First-principles data

Compound  Method  Net magnetic moment [μB/atom]
delafossite-type CuNbN2  SCAN  0.00